{"formula": "CsPdO6I", "sg": "P312", "xc": "DFT (LDA)", "unit-cell volume (9 atoms) [Å³]": 150.0}
{"formula": "Li3Sc3USe8 (lithium scandium uranium selenide)", "sg": "No. 166", "xc": "DFT-r2SCAN", "unit-cell volume (hexagonal axes) [Å³]": 1027, "number of formula units Z": 3, "volume per atom [Å³]": 22.82}
{"formula": "MoP", "sg": "Pnma", "xc": "DFT (LDA)", "unit-cell volume [Å³]": 111.7, "number of atoms in the cell": 8}
{"formula": "MnFe7 intermetallic", "sg": "No. 225", "xc": "MEAM (force field)", "unit-cell volume (Z = 4) [Å³]": 379.0}
{"formula": "CuAg3 intermetallic", "sg": "No. 221", "xc": "PET-MAD-S 1.6 (machine-learned potential)", "unit-cell volume (4 atoms) [Å³]": 63.87, "volume per atom [Å³]": 15.97}
{"formula": "HgAlS2 (mercury aluminum sulfide)", "sg": "No. 5", "xc": "r2SCAN+rVV10", "unit-cell volume [Å³]": 376.8, "number of formula units Z": 4}
{"formula": "Zr2AuCu", "sg": "P4/mmm", "xc": "AM05", "unit-cell volume [Å³]": 71.87, "number of atoms in the cell": 4}
{"formula": "Hf3TiP4 (hafnium titanium phosphide)", "sg": "No. 156", "xc": "r2SCAN+SOC", "unit-cell volume [Å³]": 138.7, "number of formula units Z": 1}
{"formula": "RhSn intermetallic", "sg": "No. 14", "xc": "DFT-r2SCAN", "unit-cell volume [Å³]": 274.1, "number of formula units Z": 8}
{"formula": "In7P8S32Tl", "sg": "No. 82", "xc": "HSE06+D3", "unit-cell volume [Å³]": 2221, "number of formula units Z": 2, "volume per atom [Å³]": 23.14}
{"formula": "ScAgCuAl intermetallic", "sg": "No. 216", "xc": "DFT-PBEsol", "unit-cell volume (Z = 4) [Å³]": 254.6}
{"formula": "ScGa4AlSb6 (scandium gallium aluminum antimonide)", "sg": "No. 156", "xc": "vdW-DF2", "unit-cell volume (Z = 1) [Å³]": 405.5, "volume per atom [Å³]": 33.79}
{"formula": "MgZrRuRh", "sg": "F-43m", "xc": "DFT-PBEsol", "unit-cell volume (16 atoms) [Å³]": 252.1}
{"formula": "Pb3S2Se", "sg": "I4/mmm", "xc": "PET-OMat-S (machine-learned potential)", "unit-cell volume [Å³]": 337.2, "number of atoms in the cell": 12}
{"formula": "PdTe (palladium telluride)", "sg": "No. 63", "xc": "HSE12", "unit-cell volume [Å³]": 170.3, "number of formula units Z": 4}
{"formula": "Sn4SSe3", "sg": "Pmmm", "xc": "DFT-r2SCAN", "unit-cell volume (8 atoms) [Å³]": 212.6, "volume per atom [Å³]": 26.57}
{"formula": "C5GeSi4", "sg": "No. 156", "xc": "GFN1-xTB (tight binding)", "unit-cell volume [Å³]": 114.8, "number of formula units Z": 1}
{"formula": "Hf3Sn2Se8 (hafnium tin selenide)", "sg": "No. 166", "xc": "r2SCAN+rVV10", "unit-cell volume (hexagonal axes, 39 atoms) [Å³]": 1106}
{"formula": "ReSSe", "sg": "No. 2", "xc": "r2SCAN+rVV10", "unit-cell volume (Z = 4) [Å³]": 236.6}
{"formula": "BaGa12O19 (barium gallium oxide)", "sg": "No. 186", "xc": "DFT-r2SCAN", "unit-cell volume (Z = 2) [Å³]": 672.0}
{"formula": "MgSe2Te2Zn3", "sg": "No. 8", "xc": "PET-OMAD-S (machine-learned potential)", "unit-cell volume [Å³]": 419.0, "number of formula units Z": 2}
{"formula": "O2SY2", "sg": "No. 71", "xc": "DFT-HSE06", "unit-cell volume (10 atoms) [Å³]": 192.4}
{"formula": "FeCoMn2", "sg": "Fm-3m", "xc": "MACE-MPA-0 (machine-learned potential)", "unit-cell volume [Å³]": 187.3, "number of formula units Z": 4}
{"formula": "Nb2PS10", "sg": "No. 18", "xc": "r2SCAN+rVV10", "unit-cell volume (Z = 4) [Å³]": 1294}